DFT results

At the DFT (LDA) level, wurtzite magnesium selenide (ε_biax = -4.5% in the (10-10) plane, all other strains zero) shows a calculated Eg of 2.66 eV. Experimentally, unstrained MgSe (zinc blende, F-43m) has a band gap of 4.05 eV (300 K).

At the PET-OMat-S+D3(BJ) (machine-learned potential) level, monoclinic ordered Al₀.₅In₁.₅S₃ (Cm, #8) shows a transverse elastic wave velocity in the polycrystal of 1.933 km/s and an elastic Debye temperature θD of 210.7 K.

At the LAK level, α-niobium dioxide shows a formation energy per atom of -2.86 eV per atom. Experimentally, it has a formation enthalpy of -795.3 kJ/mol (α, 298 K).

According to r²SCAN+rVV10, a-Al₁₉.₈Hf₉.₂Si₇.₇O₆₃.₄ (remark: a learned potential made the glass) has a mass density (ρ) of 4.764 g/cm³, a modulus of elasticity in tension of 138.572 GPa, an average number of nearest neighbors per cation of 4.919, a mean bond length ⟨d⟩ of 1.881 angstrom and a formation energy per atom of -3.276 eV per atom.